DFT results

We ran r²SCAN on Ni8Zn2Sn in C2/m and found that its conventional cell volume is 256.1 Å³ and its number of atoms in the cell is 22.
When NiAg2Zn3 in P4/mmm is calculated with GGA-PBEsol, the unit cell volume is 83.65 Å³ and the number of atoms in the cell is 6.
When Ga6PAs5 in C2 is calculated with HSE06, the cell volume V (24 atoms) is 539.7 Å³.
We ran r2SCAN+rVV10 on RaNi2Sb2 in C2/m and found that its unit cell volume is 240.2 Å³ and its number of atoms in the cell is 10.
We ran GGA-PBE on Mo in Im-3m and found that its unit cell volume is 31.59 Å³ and its number of atoms in the cell is 2.
We ran r²SCAN on Y4ScAg5 in P4/mmm and found that its volume of the unit cell (10 atoms) is 229.9 Å³ and its volume per atom is 22.99 Å³.
When WC-type hafnium monosulfide is calculated with r²SCAN, the volume of the conventional unit cell (2 atoms) is 34.24 Å³.
When Mn2Fe2O5 in P3m1 is calculated with r2SCAN+U+rVV10, the unit cell volume is 103.2 Å³ and the number of atoms in the cell is 9.
We ran GGA-PBEsol on ordered Cd0.5Zn0.5Se in P3m1 and found that its conventional cell volume is 100.9 Å³ and its number of atoms in the cell is 4.
We ran GFN1-xTB (tight binding) on Ga2PAs in Pmc2_1 and found that its cell volume is 185.5 Å³ and its number of formula units Z is 2.
We ran r²SCAN on Ti5AuZn6 in Immm and found that its unit cell volume (Z = 2) is 369.1 Å³.
When Ag2ZnSnSe3Te in Cm is calculated with GGA-PBEsol, the cell volume (Z = 2) is 431.3 Å³ and the volume per atom is 26.95 Å³.
We ran rVV10 on Ca2CdI6 in P-31m and found that its unit cell volume (Z = 1) is 349.6 Å³.
We ran r2SCAN+D4 on MoNICl2 in P-1 and found that its volume of the unit cell is 547.6 Å³ and its number of atoms in the cell is 20.
When La3Tl3Se2STe3 in Cm is calculated with MS0, the volume of the unit cell is 832.6 Å³ and the number of atoms in the cell is 24.
When SrHfV2MoO11 in Cc is calculated with r²SCAN, the volume of the unit cell (64 atoms) is 950.4 Å³ and the volume per atom is 14.85 Å³.